Calculated properties

Formula	Space group	Theory	Result
CsAgO	Cmcm	PBE	volume of the unit cell 384.7 Å³; number of atoms in the cell 12; volume per atom 32.05 Å³
Al₂Cu	#12	PBE	volume of the unit cell (12 atoms) 175.8 Å³
zeta-Nb₂O₅	-	PBEsol	volume of the unit cell (28 atoms) 336.1 Å³; volume per atom 12.00 Å³
LaHfCo6B4	Pmmm	r²SCAN	volume of the unit cell 129.1 Å³; number of formula units Z 1; volume per atom 10.76 Å³
ordered Hf₀.₅Zr₀.₅SiSe₄	#119	PBEsol	volume of the unit cell 581.7 Å³; number of atoms in the cell 24
VNbMoRu₃	#99	MACE-MPA-0 (machine-learned potential)	volume of the unit cell (Z = 1) 90.01 Å³
thortveitite-type Mn₂P₂O₇	-	BLYP	volume of the unit cell 266.9 Å³; number of formula units Z 2; volume per atom 12.13 Å³
Ac₂S₂Te	#164	r²SCAN	volume of the unit cell (5 atoms) 168.0 Å³
SrCu2O2	I41/amd	PET-OMat-S (machine-learned potential)	volume of the unit cell (Z = 4) 300.0 Å³; volume per atom 15.00 Å³
TiMo6S8	P1	r²SCAN	volume of the unit cell 268.9 Å³; number of formula units Z 1
LaNi2Ge2	I4/mmm	PBEsol	volume of the unit cell (10 atoms) 168.8 Å³
SnS₂	#72	rVV10	volume of the unit cell 350.0 Å³; number of formula units Z 4; volume per atom 29.17 Å³